Calculated properties

melt-quenched amorphous Ti₀.₃₇Zr₀.₃₇Hf₀.₂₆O₂
functional: r2SCAN+rVV10
remark: a learned potential made the glass
density (d): 6.041 g/cm³
Young modulus: 140.117 GPa
mean cationic coordination number ⟨CN⟩: 6.187
mean bond length ⟨d⟩: 2.060 Å
formation energy: -3.553 eV atom⁻¹

Ta₄Co₃Ir₃Al₆ in C2
functional: DFT (r2SCAN)
theoretical density: 11.66 g/cm³
mean NN distance: 2.666 Å
cell parameter a: 16.55 Å
b: 5.457 Å
c-axis length: 5.473 Å
conventional unit cell angle β: 109.2 °